Simulation summary

Nb-Pt-Zn compound NbPt5Zn in P4/mmm by r2SCAN -> ε″ (interband, 3 eV) 32, ε″ (interband, 5 eV) 7.3
Y-Rh-Ir-Zn compound Y3Rh2IrZn3 in P-62m by r2SCAN -> ε″ (interband, 0.5 eV) 55, ε″ (interband, 0.75 eV) 40, ε″ (interband, 1 eV) 46, ε″ (interband, 1.25 eV) 42, ε″ (interband, 1.5 eV) 27, ε″ (interband, 2 eV) 20
TiRhZnIn in F-43m by r2SCAN -> ε″ (interband, 0.5 eV) 0.07, ε″ (interband, 0.75 eV) 0.02, ε″ (interband, 1 eV) 9.1, ε″ (interband, 1.25 eV) 74, ε″ (interband, 1.5 eV) 41, ε″ (interband, 2 eV) 21
Pd-Cu-Al compound PdCu5Al2 in Pbam by r2SCAN -> ε″ (interband, 0.5 eV) 77, ε″ (interband, 0.75 eV) 32, ε″ (interband, 1 eV) 16, ε″ (interband, 1.25 eV) 8.5, ε″ (interband, 1.5 eV) 5.7, ε″ (interband, 2 eV) 5.8